First-principles data

Calculations on the V_Ag defect in Ag2 Ga2 Se3 Te1 in C2 (Δμ at the growth limit of lowest defect ΔHf) with r²SCAN+rVV10 with HSE06 band edges yield a formation energy at the VBM for charge state 0 of 0.78 eV and a formation energy at the VBM for charge state -1 of 0.82 eV.

With r²SCAN with HSE06 band edges, we obtain for the Li_Ca defect in Ca6 K2 O15 Si4 in P2/c (2e site at (0, 0.7, 0.25), most favorable growth conditions for the defect) (remark: further charges may be stable) a formation energy at the VBM for charge state 0 of 1.32 eV and a formation energy at the VBM for charge state -1 of 2.79 eV.

Calculations on O vacancy in SrNb2O4 in Pbcm (site 4d at 0.49 0.65 0.25, in the growth that favours it most) with r²SCAN with HSE06 band edges yield a formation energy at the VBM for charge state 0 of 1.12 eV, a formation energy at the VBM for charge state -1 of 2.49 eV and a formation energy at the VBM for charge state -2 of 4.37 eV.

Calculations on As vacancy in K2LiInAs2 in Cmce (site 8f at 0 0.1 0.23, in the growth that favours it most) with r²SCAN+rVV10 with HSE06 band edges (remark: further charges may be stable) yield a formation energy at the VBM for charge state +3 of 0.69 eV, a formation energy at the VBM for charge state +2 of 0.28 eV, a formation energy at the VBM for charge state +1 of 0.16 eV, a formation energy at the VBM for charge state 0 of 1.20 eV and a formation energy at the VBM for charge state -1 of 2.44 eV.

Calculations on Sm on Ag's site in AgInTeS in Cc (in the growth that favours it most) with r²SCAN+rVV10 with HSE06 band edges (remark: further charges may be stable) yield a formation energy at the VBM for charge state +2 of 1.03 eV, a formation energy at the VBM for charge state +1 of 2.10 eV and a formation energy at the VBM for charge state 0 of 2.98 eV.

With r²SCAN with HSE06 band edges, we obtain for the Cd_Zn defect in ordered Cd₀.₇₅Zn₀.₂₅S in P4̄3m (Δμ at the growth limit of lowest defect ΔHf) a formation energy at the VBM for charge state +2 of 0.78 eV and a formation energy at the VBM for charge state 0 of -0.02 eV.

Calculations on the V_Sc defect in Ag1 Ba1 S3 Sc1 in Pnma (Δμ at the growth limit of lowest defect ΔHf) with r²SCAN with HSE06 band edges yield a formation energy at the VBM for charge state 0 of 1.81 eV and a formation energy at the VBM for charge state -3 of 3.38 eV.

With r²SCAN+rVV10 with HSE06 band edges, we obtain for the Mo_As defect in As1 Cu1 O4 in C2/m (atomic chemical potentials pinned by the products of host decomposition) a formation energy at the VBM for charge state +1 of -0.12 eV and a formation energy at the VBM for charge state 0 of 1.19 eV.